Calculated properties

formula  space group  case  method  remark  result  lab value
trigonal CaAl2C2  P-3m1  -  MN12-SX  -  calculated bandgap 1.72 eV  -
ZnSc2S4  Fd-3m  Sc on Zn's site  HSE06  -  (+1/0) CTL above the VBM 1.55 eV; (+1/0) CTL below the CBM 0.02 eV  -
orthorhombic SrZnO2  Pnma  p-type conduction  r2SCAN+SOC  -  Seebeck coefficient S at room temperature and doping concentration 1e+18 cm⁻³ 705 μV K⁻¹; Seebeck coefficient S at room temperature and doping concentration 1e+19 cm⁻³ 506 μV K⁻¹; Seebeck coefficient S at room temperature and doping concentration 1e+20 cm⁻³ 307 μV K⁻¹; Seebeck coefficient S at room temperature and doping concentration 1e+21 cm⁻³ 112 μV K⁻¹  -
monoclinic Rh2SbAsSe2  P2_1  -  PBEsol  -  hole eff. mass (directional harmonic avg.) 0.330 m_e; GH 79.21 GPa; E_VRH 200.0 GPa; highest Gamma-point phonon wavenumber of the calculated cell 269.6 cm-1; excess enthalpy over a mechanical mixture of P213 RhSbSe and P213 RhAsSe 25.14 meV per atom; Poisson's ratio (Voigt–Reuss–Hill average) 0.263  -
tetragonal Co2Ti9N2I5  P-4m2  -  r²SCAN  the magnetic order is undecided  largest atomic magnetic moment 1.64 Bohr magnetons; volume magnetization μ0M 0.17 T; absolute value of the spin polarization at EF 20 %; energy of the lowest non-ferromagnetic order relative to the ferromagnetic state 0.0 meV per magnetic atom  -
hexagonal InS  P6_3/mmc  -  r2SCAN+rVV10  -  mass density 4.61 g/cc; signed distance to the hull of all other phases (positive above) 13 meV per atom; cohesive energy of the solid 3.55 eV per atom  InS (Pnnm): density 5.18 g/cm³
C13H16N2O4  P-1  -  r2SCAN+rVV10  -  calculated bandgap 2.92 eV  -
triclinic NaSn(C2O4)F·H2O  P-1  electron transport  r2SCAN+SOC  The electrons are so heavy that they may hop rather than move in bands, which the calculation assumes  Seebeck coefficient S at T = 600 K and doping concentration 1e+18 cm⁻³ -757 μV K⁻¹; Seebeck coefficient S at T = 600 K and doping concentration 1e+19 cm⁻³ -559 μV K⁻¹; Seebeck coefficient S at T = 600 K and doping concentration 1e+20 cm⁻³ -360 μV K⁻¹; Seebeck coefficient S at T = 600 K and doping concentration 1e+21 cm⁻³ -158 μV K⁻¹  -
MgAl2S4/MoSe2 vdW heterojunction  -  -  r2SCAN+rVV10  -  binding energy between the layers 14.25 meV/Å^2; van der Waals gap 3.679 Å; dipole-induced potential step at the interface -0.077 eV  -
hexagonal W5N6  P6_3/mcm  -  r²SCAN  -  average on-site IFC (W) 533 N/m; average on-site IFC (N) 292 N/m  -
tetragonal Hf2WPd  P4/mmm  uniaxial strain ε = +4.5% along [110]  LDA  -  DOS within ~0.2 eV of EF 0.744 states/eV per atom; avg. Fermi velocity vF 3.863 10⁵ m/s  -
C13H13N3O4  P21  -  r2SCAN+rVV10  -  distance between the nearest hydrogen and nitrogen atoms 1.01 Å; distance between the nearest carbon and hydrogen atoms 1.08 Å; distance between the nearest oxygen and nitrogen atoms 1.23 Å; distance between the nearest carbon and oxygen atoms 1.26 Å; distance between the nearest carbon and nitrogen atoms 1.37 Å; closest C–C contact distance 1.38 Å  -
Ru6Al5Si  Cmmm  -  r²SCAN  -  bulk modulus B 232 GPa  -
CaC2-type YC2  -  -  r²SCAN  -  electron-phonon coupling parameter λep 0.57; percentage of the electron-phonon coupling constant λ from the three lowest branches 58 %; Tc 3.1 K; superconducting Tc from anisotropic theory 3.3 K; critical temperature Tc estimated with McMillan's equation 3.7 K; Allen–Dynes Tc 3.8 K  superconducting temperature 3.88 K (CaC2 type, approximate, earlier report)
monoclinic LaMnF5  C2/c  -  r2SCAN+U  -  average vibrational frequency of the lanthanum atoms 141 cm-1; average vibrational frequency of the manganese atoms 209 cm-1; average vibrational frequency of the fluorine atoms 233 cm-1  -
NiGaSn  F-43m  -  rSCAN  -  calculated bandgap 0.00 eV  -
Ba3MgO  Pm-3m  -  LDA+SOC  -  DOS within ~0.2 eV of EF 1.040 states/eV per atom  -
hexagonal RbY2TlSe4  P-6m2  -  HSE06+BSE  -  exciton binding energy (lowest direct state) 0.372 eV; refractive index n at 589 nm with electron-hole interaction 2.858  -
CaMg6ZnO8  P4/mmm  at 600 K  r²SCAN  -  cubic anharmonic force as a percentage of the harmonic force at classical thermal displacements 18; percentage contribution of four-phonon processes to the scattering of heat-carrying phonons 17  -
hexagonal La3AlVS7  P6_3  -  r²SCAN  without LO-TO splitting  highest-frequency Γ mode without LO–TO splitting 474 cm-1  -
orthorhombic MgPd2In  Cmcm  -  r²SCAN  -  EFG Vzz (Mg) -0.19 ×10²¹ V/m²; η of the EFG at Mg 0.27; modulus of the magnesium nuclear quadrupole coupling e²Qq/h 0.898 MHz; highest Mg NQR frequency 0.266 MHz; EFG Vzz (Pd) -1.23 ×10²¹ V/m²; η of the EFG at Pd 1  -
CdMn2SnO6  R3  -  OFR2  -  magnetization M 0.80 Bohr magnetons per atom  -
tetragonal Y2AgIn2  P4/mbm  -  r²SCAN  -  volume 25.5 A^3/atom  -
Pt(111) (Fm-3m)/Bi4Se3(0001) (R-3m) junction, fit 2  -  -  r2SCAN+rVV10  -  ideal work of separation 1.72 J m⁻²; minimum distance across the interface d_min 2.66 Å; Φ(Pt) − Φ(Bi4Se3) 1.33 eV  -